Computed values

orthorhombic NiZnB in #31
functional: SevenNet-l3i5 (machine-learned potential)
unit cell volume (Z = 2): 65.43 Å³

tetragonal CuAl₂ in #141
functional: SG4
cell volume V (Z = 4): 177.0 Å³